First-principles data

When Lu3O24Y13 [#1] is calculated with DFT (r2SCAN), the static permittivity is 12.8.